First-principles data

Crystal & Method & Remark & Result \\
\hline
RuAl (110)/Sr-terminated SrZrO$_{3}$ (101) stack & r²SCAN+rVV10 & this method failed a lab check: a work of adhesion's change between two substrates & work of separation 1.13 J/m²; work of adhesion (at most twice the metal's surface energy) 1.13 J/m²; contact angle 126 degrees \\
P6$_{3}$/mmc Zr (0001)/P-6m2 GaSe (0001) & r²SCAN+rVV10 & this method failed a lab check: work of separation & work of separation 1.69 J/m² \\
P4/mbm Nb$_{3}$Si$_{2}$ (111)/R-3m Sb$_{2}$Te$_{2}$Se (0001) & r²SCAN+rVV10 & this method failed a lab check: work of separation & work of separation 2.01 J/m² \\
Fm-3m Au (111)/Fdd2 TiP$_{2}$S$_{6}$ (100) & r²SCAN+rVV10 & this method failed a lab check: work of separation & work of separation 0.356 J/m² \\